DFT results

crystal; symmetry; case; method; remark; result
tetragonal rubidium azide; P4/mmm; -; PBEsol; -; "direction-averaged hole mass mh (harmonic mean) 2.097 m_e; G_VRH 5.57 GPa; VRH-averaged elastic modulus E 15.32 GPa; elastic stiffness coefficient c11 33.54 GPa; elastic stiffness coefficient c12 6.94 GPa"
tetragonal Ba₂ZrTiO₆; P4/mmm; SL with (m, n) = (1, 1); PBE; doubtful; direction-averaged hole mass mh (harmonic mean) 1.274 m_e
tetragonal PbSi₉; I4̄; +1.8% [110]/[001] shear strain; PBE; -; "direction-averaged hole mass mh (harmonic mean) 0.212 m_e; strain-induced change in total energy 1.451 meV atom⁻¹; shear stress σs 1.173 GPa"
orthorhombic Lu₂InN₃; Immm; -; AM05; -; direction-averaged hole mass mh (harmonic mean) 0.572 m_e
orthorhombic SnF₂Br₂; Cmmm; -1.2% biaxial strain parallel to (010); LDA; doubtful; direction-averaged hole mass mh (harmonic mean) 1.665 m_e
Li2CaPbO4; I-42m; -; RPBE; doubtful; direction-averaged hole mass mh (harmonic mean) 2.661 m_e
orthorhombic Pb₄SSeTe₂; Pmm2; -1.6% biaxial strain parallel to (001); r²SCAN; doubtful; direction-averaged hole mass mh (harmonic mean) 0.126 m_e
In₂GaSb₃S₉; -; two-dimensional structure; LDA; -; direction-averaged hole mass mh (harmonic mean) 0.504 m_e
monoclinic ordered Si₀.₅Ge₀.₅; Pm; +0.8% uniaxial strain parallel to [010]; PW91; doubtful: the gap is so narrow that the bands may be inverted; direction-averaged hole mass mh (harmonic mean) 0.140 m_e
tetragonal Ba₄Hf₃ZrO₁₀S₂; P4mm; +1% biaxial strain parallel to (001); PBE; -; "direction-averaged hole mass mh (harmonic mean) 0.619 m_e; strain-induced change in total energy 3.059 meV atom⁻¹; average in-plane normal stress (+ tensile, − compressive) 3.085 GPa"
tetragonal ordered Mg₀.₅Zn₀.₅O; P4/mmm; +1.2% biaxial strain parallel to (001); AM05; -; "direction-averaged hole mass mh (harmonic mean) 0.742 m_e; strain-induced change in total energy 2.394 meV atom⁻¹; average in-plane normal stress (+ tensile, − compressive) 3.280 GPa"
hexagonal lanthanum oxysulphide; P3̄m1; +2.4% biaxial strain parallel to (0001); LDA; -; direction-averaged hole mass mh (harmonic mean) 1.836 m_e